Computed values

cubic Al3Pb (Pm-3m) by PET-MAD-S 1.6 (machine-learned potential) => cell volume V 80.48 Å³, number of formula units Z 1
cubic TiV2O7 (Pa-3) by DFT (r2SCAN) => cell volume V 628.4 Å³, number of atoms in the cell 40, volume per atom 15.71 Å³
cubic YbAg (Pm-3m) by DFT (r2SCAN) => cell volume V (Z = 1) 47.32 Å³
tetragonal Ac2InO2 (I4/mmm) by DFT (r2SCAN) => cell volume V (10 atoms) 263.0 Å³
orthorhombic W5Ag (Cmmm) by r2SCAN+SOC => cell volume V 194.2 Å³, number of formula units Z 2
Ni (nickel) by MACE-MPA-0 (machine-learned potential) => cell volume V (4 atoms) 43.66 Å³
CrB4 (Immm) by hybrid DFT (HSE06) => cell volume V (10 atoms) 72.34 Å³, volume per atom 7.234 Å³
rhombohedral LiBiSi2O6 (R3) by Hartree-Fock => cell volume V (hexagonal axes, 30 atoms) 272.5 Å³
coloradoite (mercuric telluride) by PBE+D4 => cell volume V 285.4 Å³, number of atoms in the cell 8
orthorhombic AlYGaSn (Pmmm) by DFT (LDA) => cell volume V (Z = 1) 81.71 Å³, volume per atom 20.43 Å³
triclinic Ca3La2MgTa2O12 (P1) by DFT (r2SCAN) => cell volume V (20 atoms) 260.6 Å³
orthorhombic BaPd2Al5 (Immm) by r2SCAN+rVV10 => cell volume V (16 atoms) 314.2 Å³, volume per atom 19.64 Å³
Cd6Ti6O17(TeO3) (P1) by DFT (r2SCAN) => cell volume V 401.3 Å³, number of formula units Z 1, volume per atom 12.16 Å³
orthorhombic CaRuSb2Te6 (Pmc2_1) by DFT (r2SCAN) => cell volume V 613.8 Å³, number of formula units Z 2, volume per atom 30.69 Å³
triclinic SrCuF6 (P-1) by DFT (r2SCAN) => cell volume V 97.04 Å³, number of atoms in the cell 8
CoPd3Si4 (P4mm) by DFT-PBEsol => cell volume V (8 atoms) 106.8 Å³
monoclinic TaW2Mo (C2/m) by DFT (r2SCAN) => cell volume V 130.0 Å³, number of formula units Z 2, volume per atom 16.25 Å³
trigonal W2HfSi2C5 (P3m1) by r2SCAN+SOC => cell volume V 124.4 Å³, number of formula units Z 1
In3AlAs4 (P-4m2) by PET-OMat-S (machine-learned potential) => cell volume V (8 atoms) 223.7 Å³, volume per atom 27.96 Å³
tetragonal HgBa2Ca2Cu3O8 (P4/mmm) by DFT-PBEsol => cell volume V 233.6 Å³, number of atoms in the cell 16
monoclinic Cu2SiS3 by PBE0 => cell volume V (Z = 4) 426.8 Å³
orthorhombic Lu2Ir5B4 (Fmmm) by DFT (r2SCAN) => cell volume V 593.1 Å³, number of atoms in the cell 44
monoclinic NiCo5 (P2/m) by PET-OMat-S (machine-learned potential) => cell volume V (6 atoms) 65.03 Å³
tetragonal Hg3Sn2Se5 (I4/mmm) by PET-OMat-S (machine-learned potential) => cell volume V 514.5 Å³, number of formula units Z 2
orthorhombic Sn2GeSi (Fmm2) by PET-MAD-S 1.6 (machine-learned potential) => cell volume V 471.6 Å³, number of formula units Z 4, volume per atom 29.47 Å³
B2 NiMn by r2SCAN-L => cell volume V 24.86 Å³, number of atoms in the cell 2, volume per atom 12.43 Å³
LiNi2AlO4 (Cmmm) by PBE+U => cell volume V 145.1 Å³, number of atoms in the cell 16
tetragonal VRh2Ga (P4/mmm) by r2SCAN+SOC => cell volume V 53.91 Å³, number of atoms in the cell 4, volume per atom 13.48 Å³
spinel NiRh2S4 by DFT-PBEsol => cell volume V 879.2 Å³, number of atoms in the cell 56
MgPbS2 (C2/m) by PET-OMAD-S (machine-learned potential) => cell volume V 517.2 Å³, number of formula units Z 6, volume per atom 21.55 Å³
tetragonal La2RuAlO6 (P4/mmm) by PET-OMat-S (machine-learned potential) => cell volume V (10 atoms) 118.3 Å³
orthorhombic ordered Hf0.25Zr0.5Ti0.25N (Pmmm) by DFT-PBEsol => cell volume V 89.28 Å³, number of atoms in the cell 8